Crystal	Symmetry	Theory	Unit-cell volume [Å³]	Number of atoms in the cell
Zn2GeSiN4	P21, No. 4	PET-OMat-S (machine-learned potential)	178.2	16